Computed values

PBEsol+SOC run on EuFCl (P4/nmm) finished: net moment = 6.96 μB/formula unit
r2SCAN run on Ni2GeP (Pbcm) finished: net moment = 0.00 μB/formula unit
r2SCAN run on TiZnSn6 (Fm-3m) finished: net moment = 0.00 μB/formula unit
optB86b-vdW run on Sb18IF53 (P1) finished: net moment = 0.00 μB/formula unit